Simulation summary

Formula, Space group, Case, Theory, Result
AgPuMo2O8, "I-4, tetragonal", -, r2SCAN, valence-band effective DOS at 300 K 1.8e+21 cm^-3; VB1–VB2 splitting in the spin channel of the VBM 0.27 eV; energy distance to the opposite-spin VBM 1.80 eV
KNa2Sb, "Fm-3m, cubic", T = 300 K, r2SCAN+rVV10, median mean free path Λ of thermal energy carriers 7.1 nm; median group velocity v_g of the heat carriers 2.0 km/s; median lifetime of the phonons responsible for heat conduction 3.2 ps